Computed values

cubic lithium oxide (Li2O) (space group Pn-3m, No. 224) / DFT (PBE) / unit cell volume (Z = 2) 75.13 Å³ / volume per atom 12.52 Å³